First-principles data

Task: estimate the r²SCAN, harmonic result for layered antiperovskite Li7O2Br3 (space group No. 139).
Answer: r2SCAN frequency of the lowest optical mode at Γ (negative values denote imaginary frequencies) 76 cm⁻¹, frequency of the top phonon branch at Γ at the r2SCAN level, ignoring LO-TO splitting 597 cm⁻¹, minimum r2SCAN phonon frequency at cell-doubling zone-boundary points (negative if imaginary) 39 cm⁻¹, r2SCAN most negative phonon frequency (0 if no imaginary modes) 0 cm⁻¹, highest phonon frequency calculated with r2SCAN 615 cm⁻¹ and first moment of the normalized r2SCAN phonon density of states 275 cm⁻¹

Q: What does r²SCAN+rVV10, harmonic give for LiAlP2S6 (space group No. 149) (element: Li)?
A: The r2SCAN frequency of the lowest optical mode at Γ (negative values denote imaginary frequencies) is 105 cm⁻¹, the frequency of the top phonon branch at Γ at the r2SCAN level, ignoring LO-TO splitting is 578 cm⁻¹, the minimum r2SCAN phonon frequency at cell-doubling zone-boundary points (negative if imaginary) is 43 cm⁻¹, the r2SCAN most negative phonon frequency (0 if no imaginary modes) is 0 cm⁻¹, the highest phonon frequency calculated with r2SCAN is 614 cm⁻¹ and the first moment of the normalized r2SCAN phonon density of states is 282 cm⁻¹.

Q: What does r²SCAN+rVV10, harmonic give for RbNaIn2Te4 (space group No. 97) (element: Na)?
A: The r2SCAN frequency of the lowest optical mode at Γ (negative values denote imaginary frequencies) is 22 cm⁻¹, the frequency of the top phonon branch at Γ at the r2SCAN level, ignoring LO-TO splitting is 190 cm⁻¹, the minimum r2SCAN phonon frequency at cell-doubling zone-boundary points (negative if imaginary) is 16 cm⁻¹ and the highest phonon frequency calculated with r2SCAN is 193 cm⁻¹.

Q: What does r²SCAN, harmonic give for LiTmO2 (space group I41/amd)?
A: The r2SCAN frequency of the lowest optical mode at Γ (negative values denote imaginary frequencies) is 120 cm⁻¹, the frequency of the top phonon branch at Γ at the r2SCAN level, ignoring LO-TO splitting is 526 cm⁻¹, the minimum r2SCAN phonon frequency at cell-doubling zone-boundary points (negative if imaginary) is 67 cm⁻¹, the r2SCAN most negative phonon frequency (0 if no imaginary modes) is 0 cm⁻¹, the highest phonon frequency calculated with r2SCAN is 700 cm⁻¹ and the first moment of the normalized r2SCAN phonon density of states is 301 cm⁻¹.

Q: What does r²SCAN, harmonic give for LaPtCu (space group No. 194)?
A: The r2SCAN frequency of the lowest optical mode at Γ (negative values denote imaginary frequencies) is 58 cm⁻¹, the frequency of the top phonon branch at Γ at the r2SCAN level, ignoring LO-TO splitting is 188 cm⁻¹, the minimum r2SCAN phonon frequency at cell-doubling zone-boundary points (negative if imaginary) is 31 cm⁻¹, the r2SCAN most negative phonon frequency (0 if no imaginary modes) is 0 cm⁻¹, the highest phonon frequency calculated with r2SCAN is 199 cm⁻¹ and the first moment of the normalized r2SCAN phonon density of states is 103 cm⁻¹.

Q: What does r²SCAN, harmonic give for Li5O(OH)3 (space group No. 40)?
A: The r2SCAN frequency of the lowest optical mode at Γ (negative values denote imaginary frequencies) is 150 cm⁻¹, the frequency of the top phonon branch at Γ at the r2SCAN level, ignoring LO-TO splitting is 3733 cm⁻¹, the minimum r2SCAN phonon frequency at cell-doubling zone-boundary points (negative if imaginary) is 86 cm⁻¹, the r2SCAN most negative phonon frequency (0 if no imaginary modes) is 0 cm⁻¹, the highest phonon frequency calculated with r2SCAN is 3735 cm⁻¹ and the first moment of the normalized r2SCAN phonon density of states is 722 cm⁻¹.

Q: What does r²SCAN+rVV10, harmonic give for Th3Ni3Sb4 (space group No. 220) (element: Sb)?
A: The r2SCAN frequency of the lowest optical mode at Γ (negative values denote imaginary frequencies) is 79 cm⁻¹, the frequency of the top phonon branch at Γ at the r2SCAN level, ignoring LO-TO splitting is 200 cm⁻¹, the minimum r2SCAN phonon frequency at cell-doubling zone-boundary points (negative if imaginary) is 57 cm⁻¹, the r2SCAN most negative phonon frequency (0 if no imaginary modes) is 0 cm⁻¹, the highest phonon frequency calculated with r2SCAN is 200 cm⁻¹ and the first moment of the normalized r2SCAN phonon density of states is 131 cm⁻¹.

Q: What does r²SCAN, harmonic give for RbLa3O5 (space group No. 160)?
A: The r2SCAN frequency of the lowest optical mode at Γ (negative values denote imaginary frequencies) is 48 cm⁻¹, the frequency of the top phonon branch at Γ at the r2SCAN level, ignoring LO-TO splitting is 522 cm⁻¹, the minimum r2SCAN phonon frequency at cell-doubling zone-boundary points (negative if imaginary) is 20 cm⁻¹, the r2SCAN most negative phonon frequency (0 if no imaginary modes) is 0 cm⁻¹, the highest phonon frequency calculated with r2SCAN is 581 cm⁻¹ and the first moment of the normalized r2SCAN phonon density of states is 227 cm⁻¹.

Q: What does r²SCAN+rVV10, harmonic give for K2Mg2(CO3)3 (space group No. 194)?
A: The r2SCAN frequency of the lowest optical mode at Γ (negative values denote imaginary frequencies) is 24 cm⁻¹, the frequency of the top phonon branch at Γ at the r2SCAN level, ignoring LO-TO splitting is 1467 cm⁻¹, the minimum r2SCAN phonon frequency at cell-doubling zone-boundary points (negative if imaginary) is 14 cm⁻¹, the r2SCAN most negative phonon frequency (0 if no imaginary modes) is 0 cm⁻¹, the highest phonon frequency calculated with r2SCAN is 1597 cm⁻¹ and the first moment of the normalized r2SCAN phonon density of states is 534 cm⁻¹.

Task: estimate the r²SCAN, harmonic result for LiBO2 (space group Cmc21).
Answer: r2SCAN frequency of the lowest optical mode at Γ (negative values denote imaginary frequencies) 70 cm⁻¹, frequency of the top phonon branch at Γ at the r2SCAN level, ignoring LO-TO splitting 1496 cm⁻¹, minimum r2SCAN phonon frequency at cell-doubling zone-boundary points (negative if imaginary) -22 cm⁻¹, r2SCAN most negative phonon frequency (0 if no imaginary modes) -22 cm⁻¹ and highest phonon frequency calculated with r2SCAN 1602 cm⁻¹

Q: What does r²SCAN+rVV10, harmonic give for TlBa2TaO6 (space group No. 225)?
A: The r2SCAN frequency of the lowest optical mode at Γ (negative values denote imaginary frequencies) is -89 cm⁻¹, the frequency of the top phonon branch at Γ at the r2SCAN level, ignoring LO-TO splitting is 818 cm⁻¹, the minimum r2SCAN phonon frequency at cell-doubling zone-boundary points (negative if imaginary) is -46 cm⁻¹, the r2SCAN most negative phonon frequency (0 if no imaginary modes) is -89 cm⁻¹, the highest phonon frequency calculated with r2SCAN is 818 cm⁻¹ and the frequency of the octahedral tilting phonon from r2SCAN (imaginary values given as negative) is -89 cm⁻¹.

Q: What does r²SCAN+rVV10, harmonic give for InBi4F (space group P-3m1)?
A: The r2SCAN frequency of the lowest optical mode at Γ (negative values denote imaginary frequencies) is 13 cm⁻¹, the frequency of the top phonon branch at Γ at the r2SCAN level, ignoring LO-TO splitting is 281 cm⁻¹, the minimum r2SCAN phonon frequency at cell-doubling zone-boundary points (negative if imaginary) is -76 cm⁻¹, the frequency of the most unstable phonon mode in r2SCAN with van der Waals corrections (negative, or 0 if none is unstable) is -76 cm⁻¹ and the highest phonon frequency calculated with r2SCAN is 288 cm⁻¹.

Task: estimate the r²SCAN+rVV10, harmonic result for BaPtSb (space group No. 187) (element: Sb).
Answer: r2SCAN frequency of the lowest optical mode at Γ (negative values denote imaginary frequencies) 56 cm⁻¹, frequency of the top phonon branch at Γ at the r2SCAN level, ignoring LO-TO splitting 180 cm⁻¹, minimum r2SCAN phonon frequency at cell-doubling zone-boundary points (negative if imaginary) 38 cm⁻¹, r2SCAN most negative phonon frequency (0 if no imaginary modes) 0 cm⁻¹, highest phonon frequency calculated with r2SCAN 185 cm⁻¹ and first moment of the normalized r2SCAN phonon density of states 94 cm⁻¹